First-principles data

Zr5Mn4Ru (No. 123) (at the lattice parameters of Nb5Mn4Ru) was studied in PBEsol+DMFT, where its Sommerfeld coefficient equals 27.01 mJ/(mol K²). TiTaIr2 (No. 6) was studied in PBEsol+DMFT, where its Sommerfeld coefficient equals 6.676 mJ/(mol K²). Within PBEsol+DMFT, Nb2P3 (No. 187) is found to have a Sommerfeld coefficient of 10.185 mJ/(mol K²). BaRhCl6 (No. 166) was studied in PBEsol+DMFT, where its Sommerfeld coefficient equals 36.392 mJ/(mol K²). Within PBEsol+DMFT, WTiS4 (No. 8) is found to have a Sommerfeld coefficient of 7.224 mJ/(mol K²). NbV2C2 (No. 166) was studied in PBEsol+DMFT, where its Sommerfeld coefficient equals 7.530 mJ/(mol K²). Hf2TaTiN2 (Amm2) was studied in PBEsol+DMFT, where its Sommerfeld coefficient equals 5.598 mJ/(mol K²). CoPt2Ni (P2/m) (-1.2% biaxial strain in the (001) plane) was studied in PBEsol+DMFT, where its Sommerfeld coefficient equals 102.56 mJ/(mol K²). Ru3Si (No. 225) was studied in PBEsol+DMFT, where its Sommerfeld coefficient equals 28.512 mJ/(mol K²). C54 TiGe2 ((001)-plane biaxial strain: -0.5%) was studied in PBEsol+DMFT, where its Sommerfeld coefficient equals 2.910 mJ/(mol K²). Within PBEsol+DMFT, the (100) surface of Pt4Ni5 (I4/mmm) (3.9 Å film) is found to have a Sommerfeld coefficient of 135.36 mJ/(mol K²). Co2PdNi9 (P4/mmm) was studied in PBEsol+DMFT, where its Sommerfeld coefficient equals 285.8 mJ/(mol K²). Within PBEsol+DMFT, Co4Au5 (No. 139) is found to have a Sommerfeld coefficient of 166.41 mJ/(mol K²). Pd5HgSe (No. 123) was studied in PBEsol+DMFT, where its Sommerfeld coefficient equals 6.230 mJ/(mol K²). Hf2NbVN4 (No. 8) was studied in PBEsol+DMFT, where its Sommerfeld coefficient equals 7.584 mJ/(mol K²). a Sc3Pd2In3(10-10) slab (No. 189) (6.4 Å thick layer) was studied in PBEsol+DMFT, where its Sommerfeld coefficient equals 23.584 mJ/(mol K²).